First-principles data

Crystal & Theory & Harmonic heat capacity at 298 K by r2SCAN [J/(mol K)] & experiment \\
\hline
R-Nb2O5 & r²SCAN, harmonic, at constant volume & 130.9 & Nb2O5 (high-temperature form, P2/m): heat capacity = 31.57 cal/(mol K) (298 K) \\
double perovskite MgLa2GeO6 & r²SCAN, harmonic, at constant volume & 194 & - \\